Calculated properties

According to r²SCAN+rVV10, triclinic Cd2O9Sn5Te2 (P1) has a unit cell volume (Z = 4) of 1309 Å³.

At the HSE06+D3 level, AlIn5Ga2Te4Se4 (Pm) shows a unit cell volume (16 atoms) of 499.0 Å³ and a volume per atom of 31.19 Å³.

According to DFT-r2SCAN, orthorhombic AgPS (Pnma) has a unit cell volume of 248.5 Å³, a number of formula units Z of 4 and a volume per atom of 20.71 Å³.

At the DFT-PBEsol level, Zr5TiZn2In4 (I4/mmm) shows a unit cell volume of 470.6 Å³ and a number of formula units Z of 2.

At the DFT-PBEsol level, InAlSe2 (Cc) shows a unit cell volume (16 atoms) of 412.5 Å³.

According to PET-MAD-S 1.6+D3(BJ) (machine-learned potential), hexagonal STeW (P6_3mc) has a unit cell volume (Z = 2) of 127.0 Å³.

At the DFT-PBEsol level, monoclinic Co7Fe2HfZr2 (C2) shows a unit cell volume of 305.7 Å³, a number of atoms in the cell of 24 and a volume per atom of 12.74 Å³.

According to r²SCAN+rVV10, tetragonal Bi2O16SiSr2W3 (P-4) has a unit cell volume (Z = 1) of 325.4 Å³.